[r2SCAN meta-GGA] BaPb₃Ti₄O₁₂ (Pmm2): conventional cell volume (Z = 1) = 261.2 Å³
[DFT-LDA] LiMg2Pt (Fm-3m): conventional cell volume = 248.8 Å³, number of atoms in the cell = 16
[HSE06 hybrid DFT] MgZn₃S₄ (Cm): conventional cell volume = 330.4 Å³, number of atoms in the cell = 16
[SevenNet-l3i5 (machine-learned potential)] Ga3Al2N4Sb (R3m): conventional cell volume (hexagonal axes) = 411.8 Å³, number of atoms in the cell = 30, volume per atom = 13.73 Å³